First-principles data

* In4Sn (C2/m, monoclinic): r2SCAN ρ × λ (worst axis) 9.84 ×10⁻¹⁶ Ω m²
* V0.75Ti0.25O2 (Pmma, orthorhombic), configurationally random alloy: r²SCAN+U (remark: The cell didn't keep the structure that is given, since the atoms of one kind of site moved 0.11 Å together, so its values are those of a distorted form) E_form -2.66 eV per atom
* Hf3Si5 (Cmcm, orthorhombic): r2SCAN ρ_calc 8.59 g/cm³, energy relative to the most stable decomposition products 72 meV atom⁻¹, atomisation energy per atom 5.87 eV per atom, density of states at the Fermi level 0.21 per eV per atom
* Ba2GdCu3O6 (P4/mmm, tetragonal): r²SCAN+U ρ_calc 6.70 g/cm³, energy relative to the most stable decomposition products -14 meV atom⁻¹
* Cs5KF6 (C2/m): r²SCAN shifted to the HSE06 gap energy at which direct absorption first reaches 1 per micrometre 7.64 eV, calculated absorption threshold measured from the band-gap energy 0.32 eV, energy at which direct absorption first reaches 10 per micrometre 8.42 eV, linear absorption coefficient (direct transitions, 589 nm) 0.00 per μm, theoretical maximum power conversion efficiency of a 0.5 μm thick solar cell from direct absorption 0.0 %
* MgTiRuS4 (112) surface (Imma, orthorhombic): r2SCAN (remark: perhaps lowered by a distortion) γ_surf 0.60 J/m^2
* Tl2HgBe2F8 (R-3m, rhombohedral): HSE06 calculated direct gap E_g^dir 3.93 eV, calculated electronic band gap E_g with SOC included 3.86 eV, calculated minimum direct band gap with spin-orbit coupling 3.92 eV
* InAlP2 (P-4m2, tetragonal): r2SCAN maximum phonon frequency 450 1/cm, highest zone-center longitudinal optical phonon frequency 450 1/cm, average phonon frequency 255 1/cm, Debye temp. (from avg. phonon frequency) 489 K, width of the widest forbidden frequency range between phonon bands 25 1/cm, zero-point energy (ZPE) 47.4 meV atom⁻¹
* Ba3PO2N2H (C2/c, monoclinic): r2SCAN ρ_calc 5.46 g/cm³, energy relative to the most stable decomposition products -7 meV atom⁻¹, atomisation energy per atom 4.81 eV per atom
* Cu2ZnGeTeS3 (P1, triclinic): r²SCAN+rVV10 cell volume per atom 20.2 Å3/atom
* Rb2KAu3Bi2 (R-3m, rhombohedral): r²SCAN+rVV10 d_NN(Au–Bi) 2.76 Å, shortest Rb–Rb distance 3.46 Å, d_NN(K–Bi) 4.02 Å
* Sr3Ge2O7 (I4/mmm, tetragonal), under uniaxial strain of +3% in the [110] direction: rigid-ion Morse (force field) cell volume per atom 12.6 Å3/atom
* Sc2TiN3 (I4/mmm, tetragonal): PBEsol lowest zone-centre optic mode frequency (negative when imaginary) 245.2 1/cm
* Pu2Rh2In (P4/mbm, tetragonal), +2.4% uniaxial deformation along [100], cell otherwise fixed: PBEsol magnetic moment per atom 1.97 Bohr magnetons per atom
* TlAgZrTeSeS (P21/m): r²SCAN+rVV10 density of states at the Fermi energy including spin-orbit interaction 0.04 per eV per atom
* Pd14SnTe (P4/mmm, tetragonal): r2SCAN absorptive part of the interband relative permittivity at 3 eV 11, absorptive part of the interband relative permittivity at 5 eV 5.6